compound; symmetry; theory; result
Rb2SrNpS4; P2/m; r2SCAN+rVV10; "me*[010] 5.1 m₀; effective mass of electrons at an angle of 3° to the crystallographic a axis 10 m₀"
FePdBr6; C2/m, monoclinic; r2SCAN+U+rVV10; "electron effective mass at 2° from [10−1] 0.38 m₀; electron effective mass at 2° from [101] 2.3 m₀; me*[010] 3.1 m₀"
BaSe2; I4/mmm, tetragonal; r2SCAN+rVV10; "in-plane (ab) electron effective mass 1.1 m₀; electron effective mass along the c axis 0.73 m₀"
Sr3MnHf2O9; P-3m1, trigonal; r2SCAN+U; "in-plane (ab) electron effective mass 2.6 m₀; electron effective mass along the c axis 2.5 m₀"
Rb2HfBr2Cl4; I4/mmm, tetragonal; r2SCAN+rVV10; "in-plane (ab) electron effective mass 2.4 m₀; electron effective mass along the c axis 1.1 m₀"
C8H15B9O2Ru; P21, monoclinic; r2SCAN+rVV10; "electron effective mass at 2° from the c axis 1.9 m₀; me*[010] 4.8 m₀; electron mass in a direction 2° away from the perpendicular to the b–c plane 9.4 m₀"
C12H12Br3N2Sb; P-1, triclinic; r2SCAN+rVV10; "electron effective mass at 10° from [110] 1.2 m₀; electron effective mass at 14° from [1−10] 2.4 m₀; electron effective mass along a direction 15° from the reciprocal axis c* 8.4 m₀"
ZnIn2SnSb4; I-42m, tetragonal; r2SCAN+rVV10; "in-plane (ab) electron effective mass 0.018 m₀; electron effective mass along the c axis 0.019 m₀"
C10H13NO5Rh; P-1, triclinic; r2SCAN+rVV10; "electron mass in a direction 26° away from the perpendicular to the b–c plane 3.4 m₀; electron effective mass along [1−1−1] 12 m₀; electron effective mass at 18° from [01−1] 20 m₀"
CsK2MoS4; Fmm2, orthorhombic; r2SCAN+rVV10; "me*[010] 2.5 m₀; electron effective mass along the a axis 2.6 m₀; electron effective mass along the c axis 3.6 m₀"
TmCd2SbO6; R3; DFT-r2SCAN; "in-plane (ab) electron effective mass 0.29 m₀; electron effective mass along the c axis 0.31 m₀"
KMn6(P3O10)(P2O7)2; P21/m, monoclinic; r2SCAN+U; "electron mass in a direction 8° away from the perpendicular to the b–c plane 0.48 m₀; me*[010] 0.49 m₀; electron effective mass at 8° from the c axis 0.50 m₀"
GdPS; Pnma, orthorhombic; DFT-r2SCAN; "electron effective mass along the a axis 0.16 m₀; me*[010] 0.67 m₀; electron effective mass along the c axis 14 m₀"
Na2AgPaSe4; P2/m; r2SCAN+rVV10; "me*[010] 4.3 m₀; electron effective mass at 2° from [101] 12 m₀"
Rb3EuSb2O6; P-3m1; DFT-r2SCAN; "in-plane (ab) electron effective mass 4.7 m₀; electron effective mass along the c axis 44 m₀"
CsLiHgSe2; I-4m2, tetragonal; r2SCAN+rVV10; "in-plane (ab) electron effective mass 0.20 m₀; electron effective mass along the c axis 0.19 m₀"
RbPb2YCl8; P2/m, monoclinic; r2SCAN+rVV10; "me*[010] 0.40 m₀; electron effective mass at 9° from the c axis 1.2 m₀; electron mass in a direction 9° away from the perpendicular to the b–c plane 2.8 m₀"
Mg(OH)F; P212121, orthorhombic; DFT-r2SCAN; "electron effective mass along the c axis 0.47 m₀; me*[010] 0.48 m₀; electron effective mass along the a axis 0.49 m₀"
CsTaOCl4; C2; r2SCAN+rVV10; "electron effective mass along a direction 8° from the reciprocal axis c* 1.3 m₀; me*[010] 3.5 m₀; effective mass of electrons at an angle of 8° to the crystallographic a axis 8.5 m₀"
K2CoH5; P4/mmm, tetragonal; DFT-r2SCAN; electron effective mass along the c axis 0.27 m₀
Li3La2CeS6; C2/m, monoclinic; DFT-r2SCAN; "out-of-plane (⊥ ab) electron effective mass m* 0.60 m₀; electron effective mass along the a axis 0.76 m₀; me*[010] 0.76 m₀"
Ca2MgWN4; Pmn21, orthorhombic; DFT-r2SCAN; "electron effective mass along the c axis 1.4 m₀; electron effective mass along the a axis 1.6 m₀; me*[010] 2.0 m₀"
CuPS4; C2/c, monoclinic; r2SCAN+rVV10; "electron effective mass along the a axis 0.85 m₀; me*[010] 1.7 m₀; out-of-plane (⊥ ab) electron effective mass m* 6.3 m₀"
poitevinite (CuSO4·H2O); -; r2SCAN+rVV10; effective mass of electrons at an angle of 5° to the crystallographic a axis 24 m₀